Calculated properties

[BEEF-vdW] Zr8Rh in I4/mmm: unit-cell volume (Z = 2) = 391.9 Å³